{"compound": "TiPtRu2", "space_group": "P4/mmm", "method": "LDA", "volume of the unit cell (4 atoms) [Å³]": 54.84}
{"compound": "hexagonal MoNbSeTe3", "space_group": "P-6m2, No. 187", "method": "r²SCAN+rVV10", "unit cell volume (Z = 2) [Å³]": 301.5}
{"compound": "tetragonal NaBF4", "space_group": "I-4, No. 82", "method": "r2SCAN", "cell volume (Z = 2) [Å³]": 146.9, "volume per atom [Å³]": 12.24}
{"compound": "rhombohedral BSiSbN4", "space_group": "R3, No. 146", "method": "HSE06", "unit-cell volume (hexagonal axes, Z = 3) [Å³]": 304.4}
{"compound": "cubic MgLi4S3", "space_group": "P-43m, No. 215", "method": "r²SCAN+rVV10", "volume of the unit cell [Å³]": 150.9, "number of formula units Z": 1, "volume per atom [Å³]": 18.86}
{"compound": "triclinic Rh3CoAs4P4", "space_group": "P1, No. 1", "method": "PBEsol", "cell volume V (Z = 1) [Å³]": 185.9, "volume per atom [Å³]": 15.49}
{"compound": "cubic VLi3S4", "space_group": "P-43m, No. 215", "method": "r2SCAN", "conventional cell volume [Å³]": 208.7, "number of formula units Z": 1}
{"compound": "tetragonal AuIr2Si2", "space_group": "I4/mmm, No. 139", "method": "PET-OMAD-S (machine-learned potential)", "unit cell volume [Å³]": 150.2, "number of formula units Z": 2, "volume per atom [Å³]": 15.02}
{"compound": "tetragonal ordered Hf0.5Ti0.5Zn", "space_group": "P4/mmm, No. 123", "method": "r2SCAN", "cell volume [Å³]": 66.72, "number of atoms in the cell": 4}
{"compound": "trigonal GaIn4B3N8", "space_group": "P3m1, No. 156", "method": "PET-OMAD-S (machine-learned potential)", "cell volume V (Z = 1) [Å³]": 180.5, "volume per atom [Å³]": 11.28}
{"compound": "monoclinic ordered Hf0.5Zr0.25Ti0.25Se2", "space_group": "C2/m, No. 12", "method": "vdW-DF-cx", "unit cell volume (24 atoms) [Å³]": 595.9, "volume per atom [Å³]": 24.83}
{"compound": "orthorhombic CuPt2Mo", "space_group": "Pmmm, No. 47", "method": "PBEsol", "unit cell volume [Å³]": 56.56, "number of atoms in the cell": 4}
{"compound": "tetragonal NbCuBa2O6", "space_group": "I4/mmm, No. 139", "method": "r2SCAN", "unit cell volume (20 atoms) [Å³]": 271.8, "volume per atom [Å³]": 13.59}
{"compound": "monoclinic ordered Sb2S0.5Se2.5", "space_group": "C2/m, No. 12", "method": "PBEsol", "volume of the unit cell (20 atoms) [Å³]": 546.7, "volume per atom [Å³]": 27.34}
{"compound": "Li5Ti2TaSi3O15", "space_group": "Cmme", "method": "r2SCAN", "unit-cell volume [Å³]": 1092, "number of formula units Z": 4}
{"compound": "cubic VGaO4", "space_group": "F-43m, No. 216", "method": "TM", "cell volume V [Å³]": 544.4, "number of atoms in the cell": 24, "volume per atom [Å³]": 22.68}